YSc5Rh6 (Cmmm) | DFT (r2SCAN) | interband ε2 at 3 eV 6.3 | interband ε2 at 5 eV 12
Sc2AlN (P63/mmc) | DFT (r2SCAN) | absolute value of eQV_zz/h at the aluminum nucleus 19.4 MHz | highest Al NQR frequency 5.83 MHz | electric field gradient Vzz at N 0.44 ×10²¹ V/m² | quadrupole asymmetry parameter for nitrogen 0.00 | absolute value of eQV_zz/h at the nitrogen nucleus 0.219 MHz | highest N NQR frequency 0.164 MHz
La5Ir2Ag (I4/mcm) | DFT (r2SCAN) | saturation magnetic polarisation Js 0.041 T | electron spin polarisation at εF 8 %
Sr3Ce2ThN6 (C2/m) | DFT (r2SCAN) | energy separation between the two highest valence bands 0.00 eV
MgCrO4 (Pnma) | hybrid DFT (HSE06) | computed electronic band gap 3.99 eV
Nb4V2Si3C3 (C2/c) | DFT (r2SCAN) | distance between the nearest vanadium and carbon atoms 2.06 Å | distance between the nearest niobium and carbon atoms 2.19 Å | distance between the nearest vanadium and silicon atoms 2.54 Å
Yb2Zn17 (R-3m) | DFT (r2SCAN) | unscreened intraband plasma energy 3.95 eV | lowest plasmon energy ħω_pl 12.28 eV | Q_LSP (−ε′/ε″) at 633 nm 0.20 | solar absorptance at zero transmittance 30 % | visible light transmittance of a 10 nm film 15 % | width of the hyperbolic region 0.00 eV
amorphous silicon-oxygen (33.3 at.% Si and 66.7 at.% O), Te_Si center, site average | hybrid DFT (HSE06) (remark: this method failed its lab check; a learned potential made the glass; HSE06 spreads holes too much in silica) | effective correlation energy U_eff at q = +1 0.97 eV | effective correlation energy U_eff at q = 0 4.66 eV